Calculated properties

an Y2O3(110)/CuAlS2(110) junction was studied in r²SCAN+rVV10, where its work of separation equals 1.79 J/m², its shortest distance across equals 1.76 Å and its interface dipole equals -3.32 eV.

a SrTa2O6(100)/CaF2(110) junction was studied in r²SCAN+rVV10, where its work of separation equals 1.13 J/m², its shortest distance across equals 2.30 Å and its interface dipole equals 0.262 eV.

Within r²SCAN+rVV10, Mo(110)/Al-terminated Ti3AlC2(0001) (312 MAX type) is found to have a work of separation of 4.16 J/m², a work of adhesion (at most twice the metal's surface energy) of 4.16 J/m², a contact angle of 76 degrees and a spacing of 2.19 Å.

an YI3(0001)/MgGeO3(110) junction was studied in r²SCAN+rVV10, where its work of separation equals 0.211 J/m², its shortest distance across equals 3.05 Å and its interface dipole equals -0.328 eV.

a LiTl(111)/Ti5Si3(0001) junction was studied in r²SCAN+rVV10, where its work of separation equals 2.03 J/m², its shortest distance across equals 2.67 Å and its contact potential equals 0.613 eV.

Fm-3m Th(100) on P4/nmm BaHI(001) was studied in r²SCAN+rVV10 (remark: this method failed a lab check: work of separation), where its work of separation equals 0.47 J/m².

a MnIr(110)/SrMg(100) junction was studied in r²SCAN+rVV10, where its work of separation equals 2.86 J/m², its shortest distance across equals 2.56 Å and its contact potential equals 1.48 eV.

a SrSb2O6(10-11)/Ta3N5(001) junction, fit 2 was studied in r²SCAN+rVV10, where its work of separation equals 2.18 J/m², its shortest distance across equals 2.01 Å and its interface dipole equals 0.573 eV.

a ZnAl2O4(110)/SnO2(100) junction was studied in r²SCAN+rVV10, where its work of separation equals 2.06 J/m², its shortest distance across equals 1.78 Å and its interface dipole equals 0.05 eV.

an Al(111)/PbTi3O7(001) junction was studied in r²SCAN+rVV10 (remark: this method failed a lab check: work of separation), where its work of separation equals 1.15 J/m².

I-42d CuAlSe2(110) on Im-3 IrP3(110) was studied in r²SCAN+rVV10, where its work of separation equals 1.39 J/m², its shortest distance across equals 2.28 Å and its interface dipole equals 0.405 eV.

Pt(001) on VN(110) (rock salt structure) was studied in r²SCAN+rVV10, where its work of separation equals 3.38 J/m², its work of adhesion (at most twice the metal's surface energy) equals 3.38 J/m², its contact angle equals 69.4 degrees and its spacing equals 1.98 Å.

Within r²SCAN+rVV10, a RbF(100)/Lu2Si2O7(110) junction is found to have a work of separation of 0.82 J/m², a shortest distance across of 2.14 Å and an interface dipole of -2.84 eV.

Im-3m Li(100) on P42/mnm TiO2(100) was studied in r²SCAN+rVV10 (remark: this method failed a lab check: work of separation), where its work of separation equals 1.86 J/m².

a Ta2O5(100)/MgF2(110) junction was studied in r²SCAN+rVV10, where its work of separation equals 0.974 J/m², its shortest distance across equals 2.01 Å and its interface dipole equals -0.213 eV.

Within r²SCAN+rVV10, a PbF2(110)/As2Se3(010) junction is found to have a work of separation of 0.362 J/m², a shortest distance across of 2.92 Å and an interface dipole of -0.139 eV.

Li(110) on B-ended Mo2B(001) (CuAl2 structure) was studied in r²SCAN+rVV10, where its work of separation equals 2.32 J/m², its work of adhesion (at most twice the metal's surface energy) equals 1.10 J/m², its contact angle equals 0 degrees and its spacing equals 1.52 Å.

a Mg3Sb2(0001)/Cu2CdSnS4(001) junction was studied in r²SCAN+rVV10, where its work of separation equals 0.73 J/m², its shortest distance across equals 2.52 Å and its interface dipole equals -0.21 eV.

a LiO(0001)/CuGaSe2(101) junction was studied in r²SCAN+rVV10, where its work of separation equals 0.447 J/m², its shortest distance across equals 1.96 Å and its interface dipole equals -1.68 eV.

Within r²SCAN+rVV10, Fd-3m YNi2(110) on F-43m ZnSe(110) (remark: this method failed a lab check: work of separation) is found to have a work of separation of 2.07 J/m².

Within r²SCAN+rVV10, a stack of two NbRuTe4 monolayers (remark: this method failed a lab check: work of separation) is found to have a work of separation of 0.375 J/m².

Within r²SCAN+rVV10, a Pt2Ge(11-21)/Bi2Te2Se(0001) junction (remark: this method failed a lab check: work of separation) is found to have a work of separation of 0.81 J/m².

Within r²SCAN+rVV10, Ibam SiS2(010) on Pm-3m BaSnO3(110) is found to have a work of separation of 0.296 J/m², a shortest distance across of 2.79 Å and an interface dipole of -0.375 eV.

W(110)/Sr-terminated SrHfO3(101) (orthorhombic perovskite type) was studied in r²SCAN+rVV10 (remark: this method failed a lab check: a work of adhesion's change between two substrates), where its work of separation equals 1.19 J/m², its work of adhesion (at most twice the metal's surface energy) equals 1.19 J/m² and its contact angle equals 134 degrees.

Within r²SCAN+rVV10, P4/mmm SrNb4O6(001) on Im-3m V(100), fit 4 is found to have a work of separation of 2.33 J/m², a shortest distance across of 1.95 Å and a contact potential of -0.805 eV.

Within r²SCAN+rVV10, a Ge(100)/ZnGa2O4(100) junction is found to have a work of separation of 1.45 J/m², a shortest distance across of 1.83 Å and an interface dipole of -0.691 eV.

Within r²SCAN+rVV10, Pt(111)/MoN(10−11) (δ-MoN type) (remark: this method failed its lab check) is found to have a work of separation of 3.79 J/m² and a work of adhesion (at most twice the metal's surface energy) of 3.79 J/m².

a Rb2Se(111)/FeSe2(001) junction was studied in r²SCAN+rVV10, where its work of separation equals 0.37 J/m², its shortest distance across equals 2.54 Å and its interface dipole equals -2.71 eV.

Within r²SCAN+rVV10, a BaZnOS(010)/AgInO2(11-20) junction is found to have a work of separation of 0.826 J/m², a shortest distance across of 2.53 Å and an interface dipole of 0.630 eV.

Within r²SCAN+rVV10, a BaNb7O9(001)/BiCuS2(001) junction (remark: this method failed a lab check: work of separation) is found to have a work of separation of 0.789 J/m².

Within r²SCAN+rVV10, a TiIr3(100)/PbSe(100) junction (remark: this method failed a lab check: work of separation) is found to have a work of separation of 2.73 J/m².

a La2SiO5(100)/HfS3(001) junction was studied in r²SCAN+rVV10, where its work of separation equals 0.42 J/m², its shortest distance across equals 3.09 Å and its interface dipole equals -0.06 eV.